Computed values

[r2SCANh] ScInGa2O6 (Imm2): unit cell volume (40 atoms) = 447.0 Å³
[hybrid DFT (HSE06)] Ge1 Sc2 Si1 Ti2 (Imma): unit cell volume (24 atoms) = 438.0 Å³
[DFT (r2SCAN)] Co2 Fe1 Sc1 (Fm-3m): unit cell volume = 212.0 Å³, number of atoms in the cell = 16
[DFT (r2SCAN)] tetragonal barium metatitanate: unit cell volume (Z = 1) = 64.90 Å³
[DFT (r2SCAN)] potassium metaniobate (KNbO3) (R3): unit cell volume (hexagonal axes) = 896.4 Å³, number of formula units Z = 12, volume per atom = 14.94 Å³
[DFT (LDA)] ordered Ta0.75Nb0.25S2 (Imm2): unit cell volume (24 atoms) = 420.9 Å³
[AM05] La1 Rh1 Si2 (R-3m): unit cell volume (hexagonal axes) = 226.2 Å³, number of atoms in the cell = 12
[DFT (r2SCAN)] Cu3Ti-type Cu3Sn: unit cell volume (Z = 2) = 112.5 Å³, volume per atom = 14.07 Å³
[DFT (r2SCAN)] RaAs2O6 (P-31m): unit cell volume = 126.4 Å³, number of formula units Z = 1, volume per atom = 14.05 Å³
[DFT (r2SCAN)] Ni3CuAl4 (P4/mmm): unit cell volume (8 atoms) = 96.07 Å³
[r2SCAN+rVV10] Eu2 Ir1 Na2 (P-3m1): unit cell volume (5 atoms) = 180.1 Å³
[PBE+D3(BJ)] In1 Se4 V1 (P2/m): unit cell volume (6 atoms) = 132.0 Å³